{"compound": "Sc2InS", "space_group": "R-3m", "method": "DFT-r2SCAN", "formation energy [eV/atom]": -1.32}
{"compound": "YMg3Ag", "space_group": "P2_1/m", "method": "DFT-r2SCAN", "Y-4d N(E_F) per eV per Y atom": 1.14, "Ag-4d N(E_F) per eV per Ag atom": 0.039}